r²SCAN+rVV10 predicts that CdGa2Po4 (I-4) has a valence-band separation Ev1 − Ev2 of 0.00 eV.

r2SCAN meta-GGA gives γ-C2S (#62) a valence-band separation Ev1 − Ev2 of 0.00 eV.

r2SCAN meta-GGA gives monoclinic LiTl(SeO4)2 (#12) a valence-band separation Ev1 − Ev2 of 0.20 eV.

r2SCAN meta-GGA gives Fr2Sn(NH2)6 (P-3) a valence-band separation Ev1 − Ev2 of 0.00 eV.

r2SCAN meta-GGA gives trigonal Li3LaAs2 (#164) a valence-band separation Ev1 − Ev2 of 0.00 eV.

r²SCAN+rVV10 predicts that N2SeS2O2 (C2/c) has a valence-band separation Ev1 − Ev2 of 0.92 eV.

r2SCAN meta-GGA predicts that hexagonal Ba5Re3O15(NO3) (#185) has a valence-band separation Ev1 − Ev2 of 0.00 eV.

r²SCAN+rVV10 predicts that monoclinic Cs2TlSbBr6 (#14) has a valence-band separation Ev1 − Ev2 of 0.65 eV.

r²SCAN+rVV10 gives monoclinic C5H6N2S (#15) a valence-band separation Ev1 − Ev2 of 0.00 eV.

r2SCAN meta-GGA gives triclinic Cu2WO4 (#2) a valence-band separation Ev1 − Ev2 of 0.06 eV.

r²SCAN+rVV10 gives triclinic AgBrCl6 (#2) a valence-band separation Ev1 − Ev2 of 0.26 eV.

r²SCAN+rVV10 predicts that C18H26N2O10P2 (P-1) has a valence-band separation Ev1 − Ev2 of 0.00 eV.

r²SCAN+rVV10 predicts that monoclinic LiGaI3 (#11) has a valence-band separation Ev1 − Ev2 of 0.00 eV.

r2SCAN meta-GGA predicts that monoclinic ZnNbO3F (#12) has a valence-band separation Ev1 − Ev2 of 0.37 eV.

r²SCAN+rVV10 predicts that orthorhombic C2PN3Cl4 (#63) has a valence-band separation Ev1 − Ev2 of 0.00 eV.

r²SCAN+rVV10 predicts that tetragonal Tl4SnTe3 (#140) has a valence-band separation Ev1 − Ev2 of 0.16 eV.